r2SCAN predicts that tetragonal Pd2RhH5 (space group I-4m2, #119) (remark: metallic, and in good metals electrons carry most of the heat) has an average sound velocity vm of 2.18 km/s, a maximum sound velocity over all directions of 5.05 km/s, a speed of the slowest acoustic mode in its slowest direction of 1.80 km/s, a longitudinal acoustic impedance of the polycrystalline aggregate of 43.2 MRayl and a minimum lattice thermal conductivity at 300 K (Cahill model) of 1.09 W m-1 K-1.
r2SCAN predicts that 3R-AlCuO2 has an average sound velocity vm of 4.48 km/s, a maximum sound velocity over all directions of 10.79 km/s, a speed of the slowest acoustic mode in its slowest direction of 2.85 km/s, a longitudinal acoustic impedance of the polycrystalline aggregate of 39.7 MRayl and a minimum lattice thermal conductivity at 300 K (Cahill model) of 1.45 W m-1 K-1.
r2SCAN+rVV10 gives rhombohedral CsZn2BO3F2 (space group R32, #155) an average sound velocity vm of 1.79 km/s, a maximum sound velocity over all directions of 5.64 km/s, a speed of the slowest acoustic mode in its slowest direction of 1.27 km/s, a longitudinal acoustic impedance of the polycrystalline aggregate of 14.4 MRayl and a minimum lattice thermal conductivity at 300 K (Cahill model) of 0.62 W m-1 K-1.